Calculations on TaTlSrBaO$_6$ [F-43m] with HSE yield a volume of the conventional unit cell (40 atoms) of 582.7 Å³.

Calculations on PbGeO$_3$ (lead metagermanate) [Pm-3m] with LDA yield a volume of the conventional unit cell of 55.22 Å³, a number of formula units Z of 1 and a volume per atom of 11.04 Å³.

With r²SCAN, we obtain for gamma-Sr$_2$GeSe$_4$ a volume of the conventional unit cell (28 atoms) of 824.3 Å³ and a volume per atom of 29.44 Å³.

Calculations on Hg$_2$GeSiAs$_4$ [Aem2] with PET-OMAD-S (machine-learned potential) yield a volume of the conventional unit cell of 789.2 Å³, a number of atoms in the cell of 32 and a volume per atom of 24.66 Å³.

Calculations on MgPb$_2$BaO [P4/mmm] with r²SCAN yield a volume of the conventional unit cell of 136.8 Å³ and a number of formula units Z of 1.

With HSE, we obtain for Ag$_2$SrSe$_2$ [C2/c] a volume of the conventional unit cell of 526.9 Å³ and a number of atoms in the cell of 20.

Calculations on ZnHg$_2$Mg$_2$Te$_5$ [R3m] with GGA-PBEsol yield a volume of the conventional unit cell (hexagonal axes) of 778.5 Å³ and a number of formula units Z of 3.

Calculations on Co$_2$ErBP [Cmcm] with GGA-PBE yield a volume of the conventional unit cell (20 atoms) of 257.2 Å³.

With r²SCAN, we obtain for InPt$_4$Ce [F-43m] a volume of the conventional unit cell (24 atoms) of 442.7 Å³ and a volume per atom of 18.45 Å³.

Calculations on LiTaO$_3$ (lithium metatantalate) [Cmcm] with PET-OMat-S (machine-learned potential) yield a volume of the conventional unit cell (20 atoms) of 286.8 Å³.

Calculations on MoPb2 [P6222] with PET-MAD-S 1.6 (machine-learned potential) yield a volume of the conventional unit cell of 199.2 Å³ and a number of formula units Z of 3.

With GFN1-xTB (tight binding), we obtain for Cu$_6$Ni [C2/m] a volume of the conventional unit cell of 191.3 Å³, a number of atoms in the cell of 14 and a volume per atom of 13.66 Å³.

With r2SCAN+rVV10, we obtain for Al8Sb7N [F-43m] a volume of the conventional unit cell (Z = 4) of 1664 Å³ and a volume per atom of 26.00 Å³.

With PET-OMAD-S (machine-learned potential), we obtain for In$_6$CuSb$_2$ [P-6] a volume of the conventional unit cell of 225.6 Å³ and a number of atoms in the cell of 9.

With GGA-PBEsol, we obtain for ScYSrTe$_4$ [P2/m] a volume of the conventional unit cell (7 atoms) of 241.9 Å³.

With BEEF-vdW, we obtain for In$_3$CuSc$_3$Si$_2$ [P-62m] a volume of the conventional unit cell of 176.7 Å³ and a number of formula units Z of 1.

Calculations on LiCs$_2$Sb [F-43m] with r2SCAN+D3(BJ) yield a volume of the conventional unit cell (Z = 4) of 609.1 Å³ and a volume per atom of 38.07 Å³.

Calculations on LiBaH3 [Pm-3m] with PET-OMat-S+D3(BJ) (machine-learned potential) yield a volume of the conventional unit cell (Z = 1) of 61.65 Å³.

With r²SCAN, we obtain for Ga$_2$Au$_2$Pr [P4/nmm] a volume of the conventional unit cell of 204.3 Å³ and a number of atoms in the cell of 10.

Calculations on WMoAl10 [P312] with PET-OMat-S (machine-learned potential) yield a volume of the conventional unit cell of 184.6 Å³ and a number of formula units Z of 1.

Calculations on SrPbSSe [P4/mmm] with WC yield a volume of the conventional unit cell of 110.6 Å³ and a number of formula units Z of 1.

With MACE-MPA-0 (machine-learned potential), we obtain for Cr$_4$WTa$_5$ [P4/mmm] a volume of the conventional unit cell of 154.3 Å³, a number of atoms in the cell of 10 and a volume per atom of 15.43 Å³.

Calculations on ZnMgGe$_2$O$_6$ [Pmc2$_1$] with GGA-PBE yield a volume of the conventional unit cell of 192.8 Å³ and a number of atoms in the cell of 20.

Calculations on In4AlAs5 [Cm] with PET-OMAD-S (machine-learned potential) yield a volume of the conventional unit cell of 541.5 Å³, a number of atoms in the cell of 20 and a volume per atom of 27.07 Å³.